{"compound": "Ti2Nb3", "space_group": "I4/mmm, no. 139", "method": "GGA-PBE", "volume of the conventional unit cell (Z = 2) [Å³]": 177.5}
{"compound": "Cs2H17", "space_group": "Pmm2, no. 25", "method": "r²SCAN", "unit cell volume [Å³]": 850.4, "number of formula units Z": 2}
{"compound": "NaTl2TaSe4", "space_group": "I-42m", "method": "r²SCAN", "cell volume V [Å³]": 476.2, "number of atoms in the cell": 16, "volume per atom [Å³]": 29.76}
{"compound": "Cd2Be2STe3", "space_group": "P3m1", "method": "r²SCAN", "unit cell volume [Å³]": 212.0, "number of formula units Z": 1}
{"compound": "PdNiGe2Si2", "space_group": "R-3m, no. 166", "method": "SevenNet-0 (machine-learned potential)", "remark": "doubtful: it relaxed to a cell whose proportions differ from the given one's by over 8%", "volume of the unit cell (hexagonal axes, 18 atoms) [Å³]": 283.3}
{"compound": "La3AlO", "space_group": "Pm-3m, no. 221", "method": "GGA-PBEsol", "volume of the conventional unit cell [Å³]": 122.5, "number of atoms in the cell": 5}
{"compound": "SiGe7", "space_group": "P3m1", "method": "PET-OMAD-S (machine-learned potential)", "unit cell volume (8 atoms) [Å³]": 178.9}
{"compound": "tellurobismuthite (Bi2Te3)", "method": "r2SCAN+D4", "unit cell volume (hexagonal axes, 15 atoms) [Å³]": 531.6, "volume per atom [Å³]": 35.44}
{"compound": "AsNbSe4", "space_group": "Cmmm", "method": "GGA-PBE", "cell volume V [Å³]": 301.8, "number of formula units Z": 2}
{"compound": "Ca5La2Ti8O24", "space_group": "Pm, no. 6", "method": "PBE0", "unit cell volume [Å³]": 452.4, "number of atoms in the cell": 39, "volume per atom [Å³]": 11.60}
{"compound": "Li2CaAu4", "space_group": "I4/mmm, no. 139", "method": "GGA-PBE", "volume of the conventional unit cell [Å³]": 267.0, "number of formula units Z": 2, "volume per atom [Å³]": 19.07}
{"compound": "TiS2", "space_group": "I-42d, no. 122", "method": "GFN1-xTB (tight binding)", "remark": "doubtful: it relaxed to a cell whose proportions differ from the given one's by over 8%", "conventional cell volume (12 atoms) [Å³]": 263.9, "volume per atom [Å³]": 21.99}
{"compound": "YGa2", "space_group": "P6/mmm, no. 191", "method": "GGA-PBEsol", "unit cell volume (Z = 1) [Å³]": 60.66, "volume per atom [Å³]": 20.22}
{"compound": "Hf2Tl3BBi2", "space_group": "P-3m1, no. 164", "method": "r2SCAN+rVV10", "unit cell volume [Å³]": 204.2, "number of formula units Z": 1}
{"compound": "ordered Mo0.25W0.75", "space_group": "Immm, no. 71", "method": "optB88-vdW", "unit cell volume (8 atoms) [Å³]": 128.0}
{"compound": "TaW4", "space_group": "C2/m, no. 12", "method": "PET-OMat-S (machine-learned potential)", "unit cell volume [Å³]": 165.0, "number of atoms in the cell": 10}
{"compound": "TaWMo2S8", "space_group": "P3m1, no. 156", "method": "GFN1-xTB (tight binding)", "remark": "doubtful: it relaxed to a cell whose proportions differ from the given one's by over 8%", "unit cell volume [Å³]": 208.1, "number of atoms in the cell": 12}
{"compound": "Cd2Mn3O8", "space_group": "R-3m, no. 166", "method": "r²SCAN", "volume of the conventional unit cell (hexagonal axes, 39 atoms) [Å³]": 442.3}
{"compound": "ScZr2C", "space_group": "P6_3/mmc, no. 194", "method": "r²SCAN", "unit-cell volume (8 atoms) [Å³]": 154.2, "volume per atom [Å³]": 19.27}
{"compound": "Ba4GeP", "space_group": "P4/mmm", "method": "GGA-PBEsol", "unit-cell volume [Å³]": 229.3, "number of atoms in the cell": 6}
{"compound": "TiNb4", "space_group": "I4/m, no. 87", "method": "SevenNet-0 (machine-learned potential)", "conventional cell volume [Å³]": 180.1, "number of formula units Z": 2, "volume per atom [Å³]": 18.01}
{"compound": "ordered Mg0.5Hg0.5Se", "space_group": "P-4m2, no. 115", "method": "HSE", "volume of the unit cell (4 atoms) [Å³]": 111.4}
{"compound": "kambaldaite (NaNi4(CO3)3(OH)3·3H2O)", "method": "r2SCAN+U", "unit cell volume (Z = 2) [Å³]": 563.2}
{"compound": "HfSi5N8", "space_group": "Pm, no. 6", "method": "PET-OMat-S (machine-learned potential)", "unit-cell volume (14 atoms) [Å³]": 162.8}
{"compound": "Ni3CuBe2", "space_group": "P4/mmm", "method": "r2SCAN+rVV10", "cell volume V (6 atoms) [Å³]": 55.92, "volume per atom [Å³]": 9.320}
{"compound": "A-type Y2O3", "method": "CHGNet 0.3.0 (machine-learned potential)", "volume of the unit cell (Z = 1) [Å³]": 69.38, "volume per atom [Å³]": 13.88}
{"compound": "LiZr5Te10", "space_group": "P-1, no. 2", "method": "r2SCAN+rVV10", "cell volume (Z = 1) [Å³]": 474.4, "volume per atom [Å³]": 29.65}
{"compound": "KZn4(BO3)3", "space_group": "P2/c, no. 13", "method": "optB86b-vdW", "unit cell volume [Å³]": 429.8, "number of formula units Z": 2}
{"compound": "GaN", "method": "revTPSS", "unit-cell volume (4 atoms) [Å³]": 46.11, "volume per atom [Å³]": 11.53}
{"compound": "Au5Ge3F", "space_group": "C2/m", "method": "r²SCAN", "cell volume (72 atoms) [Å³]": 1371}
{"compound": "VAu", "space_group": "P4/mmm, no. 123", "method": "PET-OMat-S (machine-learned potential)", "volume of the unit cell [Å³]": 31.33, "number of atoms in the cell": 2}
{"compound": "SrCu2O2", "space_group": "I4_1/amd, no. 141", "method": "r2SCAN+rVV10", "conventional cell volume (20 atoms) [Å³]": 287.0, "volume per atom [Å³]": 14.35}